Computed values

According to DFT-r2SCAN, La2PtPdP2 [P-6m2, no. 187] (biaxially strained by -1% in the (0001) plane) has a lowest zone-center optical phonon frequency (negative if imaginary) of 50.67 cm⁻¹.
At the DFT-r2SCAN level, alpha-scandium shows an imaginary dielectric function ε_2 (interband only) at 3 eV of 8.9 and an imaginary dielectric function ε_2 (interband only) at 5 eV of 2.4.